First-principles data

Crystal; Space group; System; Theory; Result
B19 WIr; Pmma; +2.25% shear strain between [001] and [100]; r²SCAN; "mean distance to the nearest neighbour 2.713 Å; shortest distance from W to its first shell of neighbours 2.713 Å; longest distance from W to its first shell of neighbours 2.828 Å"
Cu3AgZn2Si2Te8; C2; +1% (010) biaxial strain, out-of-plane dimension fixed; r²SCAN; "mean distance to the nearest neighbour 2.593 Å; shortest distance from Cu to its first shell of neighbours 2.560 Å; longest distance from Cu to its first shell of neighbours 2.595 Å"